DFT results

[r2SCAN] Zr2InAl (space group #139), (100) facet, 4.3 Å thick film: density of states within about 0.2 eV of the Fermi level = 1.801 states/eV per atom
[PBEsol] Pd3Ag2 (space group #123), (001) in-plane biaxial strain of +2%, no out-of-plane cell relaxation: density of states within about 0.2 eV of the Fermi level = 0.873 states/eV per atom, energy relative to the unstrained cell = 12.68 meV/atom, mean in-plane stress, positive in tension = 6.137 GPa
[TM] VO (space group #166): density of states within about 0.2 eV of the Fermi level = 0.702 states/eV per atom, mean Fermi velocity = 4.543 10⁵ m/s
[SOGGA] Ta5Nb3 (space group #123), (001)-plane biaxial strain: +0.75%: density of states within about 0.2 eV of the Fermi level = 1.426 states/eV per atom, mean in-plane stress, positive in tension = 2.155 GPa
[r2SCAN] W6IrAl (space group #200): density of states within about 0.2 eV of the Fermi level = 0.811 states/eV per atom
[r²SCAN+D3(BJ)] In3Te4 (space group #166), sheared by +6.75% between the [11-20] and [0001] axes: density of states within about 0.2 eV of the Fermi level = 0.194 states/eV per atom, energy relative to the unstrained cell = 4.476 meV/atom, shear stress = 0.654 GPa
[HSE06] NbGe2 (space group #139), (001) in-plane biaxial strain of +1.5%, no out-of-plane cell relaxation: density of states within about 0.2 eV of the Fermi level = 0.264 states/eV per atom, mean Fermi velocity = 8.261 10⁵ m/s, energy relative to the unstrained cell = 8.280 meV/atom, mean in-plane stress, positive in tension = 5.467 GPa
[HSE06] LaNiGe3 (space group #107): density of states within about 0.2 eV of the Fermi level = 0.180 states/eV per atom
[WC] MnCo3Al4 (space group #123), (110) facet, 4.0 Å thick film: density of states within about 0.2 eV of the Fermi level = 1.158 states/eV per atom, largest spin moment on one atom = 3.129 μB
[HISS] NbAg7 (space group #225) (remark: doubtful: a missing or small moment may come from starting with too little spin, or none): density of states within about 0.2 eV of the Fermi level = 0.889 states/eV per atom
[LDA] Cs2KAuF6 (space group #225) (remark: doubtful: a missing or small moment may come from starting with too little spin, or none): density of states within about 0.2 eV of the Fermi level = 0.986 states/eV per atom
[SG4] Y3Pd2Cu (space group #123): density of states within about 0.2 eV of the Fermi level = 0.599 states/eV per atom